{"formula": "GaAsO4", "sg": "I-4, #82", "xc": "r²SCAN with spin–orbit coupling", "valence-band spin splitting [meV]": 0.00, "conduction-electron spin splitting [meV]": 0.00}
{"formula": "CaAgSF", "sg": "P4/nmm, #129", "xc": "r²SCAN with spin–orbit coupling", "valence-band spin splitting [meV]": 0.00, "valence-band spin-splitting strength α_v [eV Å]": 0.00, "conduction-electron spin splitting [meV]": 0.00, "linear spin-splitting coefficient of the conduction band [eV Å]": 0.00}
{"formula": "Ba3Sc2Sb4", "sg": "C2/m, #12", "xc": "r²SCAN with spin–orbit coupling", "valence-band spin splitting [meV]": 0.00, "valence-band spin-splitting strength α_v [eV Å]": 0.00, "conduction-electron spin splitting [meV]": 0.00, "linear spin-splitting coefficient of the conduction band [eV Å]": 0.00}
{"formula": "C15H11BrO3S", "sg": "P-1, #2", "xc": "r²SCAN with spin–orbit coupling", "valence-band spin splitting [meV]": 0.00, "valence-band spin-splitting strength α_v [eV Å]": 0.00, "conduction-electron spin splitting [meV]": 0.00, "linear spin-splitting coefficient of the conduction band [eV Å]": 0.00}